DFT results

Within DFT-LDA, RuIrO₄ (Pmn2₁) is found to have a bulk modulus of 322 GPa.
NiZnGa₄ (P4/mmm) was studied in GGA-PBEsol, where its bulk modulus equals 88 GPa.
Within MACE-MPA-0+D3(BJ) (machine-learned potential), Ag₂TeI₆ (P3̄1m) is found to have a bulk modulus of 14 GPa.
Within r2SCAN meta-GGA, Ca₃NiAl₃Si₂ (P6̄2m) is found to have a bulk modulus of 73 GPa.
Within r2SCAN meta-GGA, ScNiPt2 (P4/mmm) is found to have a bulk modulus of 198 GPa.
Within DFT-LDA, Mg₂PbSiP₄ (I4̄) is found to have a bulk modulus of 67 GPa.
lithium tetraborate (I4₁cd) was studied in MS2, Reuss's bound, as under hydrostatic pressure, where its bulk modulus equals 38 GPa.
Y5PtZn4 (P4/mmm) was studied in r2SCAN meta-GGA, where its bulk modulus equals 73 GPa.
PdPtSi (F4̄3m) was studied in vdW-DF3-opt2, where its bulk modulus equals 194 GPa.
Within r2SCAN meta-GGA, YAgO₃ (Pbcm) is found to have a bulk modulus of 120 GPa.
Within r2SCAN meta-GGA, Zr₆Ta₂C₇ (Fm3̄m) is found to have a bulk modulus of 235 GPa.
Hf₂CuGe (P4/mmm) was studied in HSE06 hybrid DFT, where its bulk modulus equals 130 GPa.
CsLaTe₂ (R3̄m) was studied in r2SCAN+rVV10, where its bulk modulus equals 28 GPa.
AuSnAs₂ (C2/m) was studied in r2SCAN meta-GGA, where its bulk modulus equals 66 GPa.
Within MACE-MPA-0 (machine-learned potential), Co₇Pb (I4/mmm) is found to have a bulk modulus of 172 GPa.
Within r2SCAN meta-GGA, Sc₅C (R3̄m) is found to have a bulk modulus of 68 GPa.
MnS2 (P42/nmc) was studied in r2SCAN+rVV10, where its bulk modulus equals 26 GPa. When MnS2 (hauerite, Pa-3) is measured, the bulk modulus is 76 GPa (powder, isothermal, static compression).
cubic potassium hexafluoroantimonate was studied in r2SCAN meta-GGA, where its bulk modulus equals 20 GPa.
MgZrNi₂Bi₂ (I4̄2d) was studied in r2SCAN meta-GGA, where its bulk modulus equals 98 GPa.
titanium monoxide (P1) was studied in r2SCAN+U, where its bulk modulus equals 148 GPa.
SrBe₂P₂ (P3̄m1) was studied in r2SCAN+rVV10, where its bulk modulus equals 81 GPa.
Within r2SCAN meta-GGA, Mg4AuIn (Pmmm) is found to have a bulk modulus of 44 GPa.
Within r2SCAN meta-GGA, Zr₈Ru₃Zn (P4/mmm) is found to have a bulk modulus of 132 GPa.
Within r2SCAN meta-GGA, Hf₂TiIn₃ (Cmmm) is found to have a bulk modulus of 102 GPa.
Within r2SCAN meta-GGA, Pd₅CuAg₄ (P4/mmm) is found to have a bulk modulus of 145 GPa.
Ba₂SrMg₉ (R3̄m) was studied in r2SCAN meta-GGA, where its bulk modulus equals 26 GPa.
Within r2SCAN+rVV10, InGaAlSb3 (Imm2) is found to have a bulk modulus of 53 GPa.
Within r2SCAN+rVV10, CoGaS₃ (P3̄m1) is found to have a bulk modulus of 51 GPa.
Within r2SCAN+U, Cu₂Fe₃Nb(PO₄)₆ (P1) is found to have a bulk modulus of 122 GPa.
LaHO₂ (P2₁/m) was studied in GGA-PBEsol, where its bulk modulus equals 93 GPa.
Within GGA-PBEsol, GaB3N3As (P3m1) is found to have a bulk modulus of 216 GPa.
cubic Laves phase ZrCo₂ was studied in r2SCAN meta-GGA, where its bulk modulus equals 165 GPa. In the lab, it shows a bulk modulus of 153 GPa.